First-principles data

With DFT (PBEsol), we obtain for Au2YMg (#123) a unit-cell volume (4 atoms) of 79.80 Å³ and a volume per atom of 19.95 Å³.
With r2SCAN+rVV10, we obtain for U3CeRb4Te8 (#166) a unit-cell volume (hexagonal axes, 48 atoms) of 1879 Å³ and a volume per atom of 39.15 Å³.
Calculations on Na6Rb3SbAs2O12 (#23) with HSE06 hybrid DFT yield a unit-cell volume of 789.8 Å³, a number of formula units Z of 2 and a volume per atom of 16.45 Å³.
With r2SCAN meta-GGA, we obtain for SiO2 (I-42d) a unit cell volume (12 atoms) of 179.2 Å³.